Crystal, Space group, Method, Result
CeB6, Pm-3m, DFT-PBE, conventional cell volume (7 atoms) 69.83 Å³
InAgPtSc, "F-43m, cubic", BEEF-vdW, conventional cell volume (16 atoms) 303.9 Å³
C3H2N2O3, "P21/c, monoclinic", r2SCAN+rVV10, conventional cell volume 419.2 Å³; number of atoms in the cell 40; volume per atom 10.48 Å³
B1 scandium antimonide, -, DFT-r2SCAN, conventional cell volume (8 atoms) 203.5 Å³
AcCdIn, P63mc, r2SCAN+rVV10, conventional cell volume (Z = 2) 180.2 Å³; volume per atom 30.04 Å³
TiSn2TaO6, Fm-3m, DFT-PBEsol, conventional cell volume 500.4 Å³; number of formula units Z 4
Rb2CsI3Br6, "C2/m, monoclinic", DFT-r2SCAN, conventional cell volume (Z = 2) 937.5 Å³
RaSrAt4, P21/m, r2SCAN+rVV10, conventional cell volume 540.0 Å³; number of atoms in the cell 12
CuMg4Y, "Pmma, orthorhombic", DFT-r2SCAN, conventional cell volume 263.5 Å³; number of formula units Z 2
AlCoBi2O6, "R3, rhombohedral", MACE-MPA-0 (machine-learned potential), "conventional cell volume (hexagonal axes, Z = 3) 366.7 Å³"
Bi2Mg2Ca, "P-3m1, trigonal", DFT-r2SCAN, conventional cell volume (Z = 1) 150.4 Å³
yuanjiangite (SnAu), -, rev-vdW-DF2, conventional cell volume 93.56 Å³; number of formula units Z 2
Ga2InYO6, "P-3m1, trigonal", DFT-PBEsol, conventional cell volume 119.3 Å³; number of formula units Z 1
Ca2Ge, Pnma, revPBE+D3, conventional cell volume 316.8 Å³; number of formula units Z 4; volume per atom 26.40 Å³
C12H10Cl2CdN2O4, "P-1, triclinic", r2SCAN+D3(BJ), conventional cell volume (Z = 1) 337.3 Å³; volume per atom 10.88 Å³
ZnCdMgS3, "R3m, rhombohedral", PET-OMAD-S (machine-learned potential), "conventional cell volume (hexagonal axes, Z = 3) 398.3 Å³; volume per atom 22.13 Å³"